DFT results

SnSSe in C2/c, sheet, 3 layers by rVV10 (remark: doubtful) => mean electron mass 0.42 electron masses
S7TiV2 in P21/m by r2SCAN+rVV10 (remark: the magnetic order is undecided) => net moment 0.00 μB per atom
BaO2 in C2/c, nitrogen-for-oxygen substitution, in equilibrium with the host's decomposition products by r2SCAN with HSE06 band edges => formation energy with Fermi level in mid gap 2.11 eV
Fr5O2PdSe in P4/mmm by r2SCAN+rVV10 => spin polarisation of current -100 %
CaCu in Pm-3m, constrained to the CaZn lattice by PET-OMAD-S (machine-learned potential) => bulk modulus 28 GPa
FeH6Th in R-3m by r2SCAN => nearest neighbours (Fe–H) 1.55 Å, nearest neighbours (Th–H) 2.42 Å
crystalline Zr3HfN4 gate electrode on a-HfSiO4, with 7 interfacial O atoms per nm² by r2SCAN with HSE06 band edges (remark: a learned potential made the glass; doubtful) => hole barrier 4.066 eV
CoNiW2 in Pmm2 by PBEsol => lowest optical phonon at the zone centre (negative if imaginary) 72.27 cm⁻¹
KNd2CuS4 in Cmcm, at 600 K by r2SCAN => cubic forces at classical thermal displacements percent of harmonic 30, four phonon percent of heat carrying phonons scattering 23, tunnelling percent of conductivity 21
Bi2MnO6Ti in R3, at 300 kelvin by r2SCAN+U => lattice thermal conductivity within one 100 nm grain (a) 2.0 W/(m K), lattice thermal conductivity within one 100 nm grain (b) 2.0 W/(m K), lattice thermal conductivity within one 100 nm grain (c) 1.6 W/(m K)
KMnO2 in P21/m by r2SCAN+U => gap slope with pressure -3.7 meV/GPa, theoretical gap slope with log volume 0.22 eV, theoretical least direct gap slope with log volume -0.19 eV, log moment slope with log volume 0.11, hydrostatic bulk modulus 59.5 GPa
Ni8W in I4/mmm, uniaxially strained by +2.4% along [100] by PBEsol => density of states within about 0.2 eV of the Fermi level 1.209 states/eV per atom, energy relative to the unstrained cell 5.053 meV/atom, uniaxial stress, positive in tension 5.877 GPa